Within GGA-PBE, CrMnIr2B2 [Amm2] (remark: another spin order may be lower) is found to have a total spin moment of 1.96 μB/formula unit.
Within r²SCAN+rVV10, ZrGeTe [P4/nmm] is found to have a total spin moment of 0.00 μB/formula unit.